Zr2N2S (space group I4/mmm) | r²SCAN+SOC | volume of the conventional unit cell 205.9 Å³ | number of atoms in the cell 10 | volume per atom 20.59 Å³
orthorhombic Pb4SSeTe2 (space group Pmm2, No. 25) | DFT-HSE06 | volume of the conventional unit cell 250.7 Å³ | number of formula units Z 1 | volume per atom 31.34 Å³
TiSn3S6Se2 (space group Cm) | AM05 | volume of the conventional unit cell 564.8 Å³ | number of formula units Z 2
tetragonal AlO8ScV2 (space group I-4m2, No. 119) | TM | volume of the conventional unit cell 264.6 Å³ | number of formula units Z 2
cubic BaCl6Hf (space group F-43m, No. 216) | r²SCAN+rVV10 | volume of the conventional unit cell 929.3 Å³ | number of formula units Z 4 | volume per atom 29.04 Å³
CdI2-type GeI2 (space group P-3m1) | HSE06+D3 | volume of the conventional unit cell 101.5 Å³ | number of atoms in the cell 3
monoclinic Cd2FeSeTe2 (space group C2/m, No. 12) | DFT-PBEsol (remark: doubtful: the cells may differ in a second way, such as a distortion that only some of them made, so their differences needn't come from the stated change) | volume of the conventional unit cell 567.6 Å³ | number of formula units Z 4 | volume per atom 23.65 Å³
Cu2TeSe3 (space group P63cm) | r²SCAN+rVV10 | volume of the conventional unit cell 291.6 Å³ | number of atoms in the cell 12
cubic AlSe4Ta4Te4 (space group F-43m, No. 216) | DFT-r2SCAN | volume of the conventional unit cell 1321 Å³ | number of formula units Z 4
NaLiPbGeS4 (space group I-4) | DFT-r2SCAN | volume of the conventional unit cell (Z = 2) 354.2 Å³
monoclinic CaHfK2S4 (space group P2/m, No. 10) | DFT-HSE06 | volume of the conventional unit cell 197.7 Å³ | number of atoms in the cell 8 | volume per atom 24.71 Å³
tetragonal KLiSe (space group P4/nmm, No. 129) | r²SCAN+rVV10 | volume of the conventional unit cell 143.5 Å³ | number of formula units Z 2
triclinic F6NbRb3 (space group P-1, No. 2) | DFT-r2SCAN | volume of the conventional unit cell 197.3 Å³ | number of formula units Z 1
tetragonal LaO4Pa (space group P4/mmm, No. 123) | DFT-r2SCAN | volume of the conventional unit cell (12 atoms) 168.2 Å³
B1 BeO | DFT-r2SCAN | volume of the conventional unit cell 47.61 Å³ | number of atoms in the cell 8
In3GaN4 (space group P-43m) | GFN1-xTB (tight binding) | volume of the conventional unit cell (8 atoms) 128.4 Å³ | volume per atom 16.05 Å³